Calculated properties

[r2SCAN+rVV10 and PBEsol] Br5Pr2 (No. 11): high-frequency dielectric constant = 6.75, ionic contribution to the dielectric constant = 3.43, optical index n = 2.60, linear birefringence = 0.560, normal-incidence reflectivity from ε∞ = 0.197, high-frequency polarizability α∞ = 34.2 Å³ per formula unit
[r2SCAN and r2SCAN+rVV10] AgGaSnTe4 (No. 82): high-frequency dielectric constant = 10.5, ionic contribution to the dielectric constant = 2.50, optical index n = 3.24, linear birefringence = 0.068, normal-incidence reflectivity from ε∞ = 0.280, high-frequency polarizability α∞ = 41.7 Å³ per formula unit
[r2SCAN and r2SCAN+rVV10] KSbSn (No. 186): high-frequency dielectric constant = 9.82, ionic contribution to the dielectric constant = 2.04, optical index n = 3.13, linear birefringence = 0.801, normal-incidence reflectivity from ε∞ = 0.266, high-frequency polarizability α∞ = 19.2 Å³ per formula unit
[DFT-HSE06] O6RuTaZn (No. 102): high-frequency dielectric constant = 6.63, optical index n = 2.57, linear birefringence = 0.086, normal-incidence reflectivity from ε∞ = 0.194, high-frequency polarizability α∞ = 15.5 Å³ per formula unit
[r2SCAN+U and HSE06] MnO4Ti (No. 14): high-frequency dielectric constant = 7.17, ionic contribution to the dielectric constant = 42.4, optical index n = 2.68, linear birefringence = 0.208, normal-incidence reflectivity from ε∞ = 0.208, high-frequency polarizability α∞ = 9.51 Å³ per formula unit
[DFT-HSE06] CdI6In4 (No. 128): high-frequency dielectric constant = 7.30, optical index n = 2.70, linear birefringence = 0.064, normal-incidence reflectivity from ε∞ = 0.211, high-frequency polarizability α∞ = 63.2 Å³ per formula unit
[r2SCAN and HSE06] Ca3Cu2O4F2 (I4/mmm) (remark: has imaginary modes): high-frequency dielectric constant = 3.78, optical index n = 1.94, linear birefringence = 0.301, normal-incidence reflectivity from ε∞ = 0.103, high-frequency polarizability α∞ = 15.5 Å³ per formula unit, largest ωLO among the polar modes = 732 cm-1
[DFT-r2SCAN] Ba2LaO6Sb (No. 12): high-frequency dielectric constant = 4.01, ionic contribution to the dielectric constant = 17.9, optical index n = 2.00, linear birefringence = 0.020, normal-incidence reflectivity from ε∞ = 0.112, high-frequency polarizability α∞ = 19.3 Å³ per formula unit
[DFT-r2SCAN] PbGe(PO4)2 (C2/c): high-frequency dielectric constant = 3.22, ionic contribution to the dielectric constant = 16.0, optical index n = 1.79, linear birefringence = 0.039, normal-incidence reflectivity from ε∞ = 0.081, high-frequency polarizability α∞ = 15.3 Å³ per formula unit
[DFT-HSE06] AgF12Ta2 (No. 2): high-frequency dielectric constant = 2.36, optical index n = 1.54, linear birefringence = 0.084, normal-incidence reflectivity from ε∞ = 0.045, high-frequency polarizability α∞ = 15.6 Å³ per formula unit
[DFT-r2SCAN] HK2NO6S2 (No. 15) (remark: has imaginary modes): high-frequency dielectric constant = 2.32, optical index n = 1.52, linear birefringence = 0.037, normal-incidence reflectivity from ε∞ = 0.043, high-frequency polarizability α∞ = 12.1 Å³ per formula unit, largest ωLO among the polar modes = 3555 cm-1
[r2SCAN and HSE06] Cu2MgO8P2 (No. 1): high-frequency dielectric constant = 3.04, ionic contribution to the dielectric constant = 4.34, optical index n = 1.74, linear birefringence = 0.109, normal-incidence reflectivity from ε∞ = 0.074, high-frequency polarizability α∞ = 13.8 Å³ per formula unit
[r2SCAN+U and HSE06] Ba2FeScO6 (Fm-3m): high-frequency dielectric constant = 6.32, ionic contribution to the dielectric constant = 37.5, optical index n = 2.51, linear birefringence = 0.000, normal-incidence reflectivity from ε∞ = 0.186, high-frequency polarizability α∞ = 19.6 Å³ per formula unit
[r2SCAN+U and HSE06] perovskite CrO3Tb: high-frequency dielectric constant = 4.65, ionic contribution to the dielectric constant = 11.0, optical index n = 2.16, linear birefringence = 0.033, normal-incidence reflectivity from ε∞ = 0.134, high-frequency polarizability α∞ = 7.21 Å³ per formula unit
[r2SCAN+U and HSE06] LaMgMnO6Sn (No. 7): high-frequency dielectric constant = 4.35, ionic contribution to the dielectric constant = 13.9, optical index n = 2.09, linear birefringence = 0.117, normal-incidence reflectivity from ε∞ = 0.124, high-frequency polarizability α∞ = 15.1 Å³ per formula unit
[DFT-HSE06] AlBaF6In (No. 156): high-frequency dielectric constant = 2.75, optical index n = 1.66, linear birefringence = 0.041, normal-incidence reflectivity from ε∞ = 0.061, high-frequency polarizability α∞ = 11.5 Å³ per formula unit
[DFT-HSE06] Li2Pt(OH)6 (P-3): high-frequency dielectric constant = 3.28, optical index n = 1.81, linear birefringence = 0.083, normal-incidence reflectivity from ε∞ = 0.083, high-frequency polarizability α∞ = 11.2 Å³ per formula unit
[DFT-HSE06] MoO6ScSr2 (No. 14): high-frequency dielectric constant = 4.85, optical index n = 2.20, linear birefringence = 0.065, normal-incidence reflectivity from ε∞ = 0.141, high-frequency polarizability α∞ = 17.3 Å³ per formula unit
[DFT-HSE06] Mg3Nb2O8 (No. 64): high-frequency dielectric constant = 3.30, optical index n = 1.82, linear birefringence = 0.012, normal-incidence reflectivity from ε∞ = 0.084, high-frequency polarizability α∞ = 16.1 Å³ per formula unit
[DFT-r2SCAN] Ga2O14P4Sr (No. 2): high-frequency dielectric constant = 2.77, ionic contribution to the dielectric constant = 5.99, optical index n = 1.66, linear birefringence = 0.027, normal-incidence reflectivity from ε∞ = 0.062, high-frequency polarizability α∞ = 22.0 Å³ per formula unit
[DFT-HSE06] Ba4Se6Zr (No. 167): high-frequency dielectric constant = 5.96, optical index n = 2.44, linear birefringence = 0.006, normal-incidence reflectivity from ε∞ = 0.175, high-frequency polarizability α∞ = 51.7 Å³ per formula unit
[r2SCAN and r2SCAN+rVV10] AgBi5Se8 (No. 216): high-frequency dielectric constant = 11.5, ionic contribution to the dielectric constant = 13.3, optical index n = 3.40, linear birefringence = 0.000, normal-incidence reflectivity from ε∞ = 0.297, high-frequency polarizability α∞ = 80.8 Å³ per formula unit
[DFT-HSE06] MgMn2S4 (No. 10): high-frequency dielectric constant = 9.48, optical index n = 3.08, linear birefringence = 0.841, normal-incidence reflectivity from ε∞ = 0.260, high-frequency polarizability α∞ = 23.0 Å³ per formula unit
[DFT-r2SCAN] K2MgMo2O8·2H2O (No. 2): high-frequency dielectric constant = 2.70, ionic contribution to the dielectric constant = 3.02, optical index n = 1.64, linear birefringence = 0.049, normal-incidence reflectivity from ε∞ = 0.059, high-frequency polarizability α∞ = 21.6 Å³ per formula unit